Calculated properties

According to HSE06+D3(BJ), monoclinic Hg$_3$As$_2$I$_2$ in C2/m has a conventional cell volume of 415.5 Å³ and a number of atoms in the cell of 14.
According to BLYP, monoclinic SrNb$_2$C$_2$ in P2/m has a volume of the conventional unit cell of 92.33 Å³, a number of formula units Z of 1 and a volume per atom of 18.47 Å³.
At the PBEsol level, monoclinic SnSi$_2$O$_6$ in C2 shows a cell volume of 254.1 Å³ and a number of formula units Z of 2.
According to PBEsol, cubic perovskite CsCaBr$_3$ in Pm$\bar{3}$m has a unit cell volume (5 atoms) of 179.2 Å³.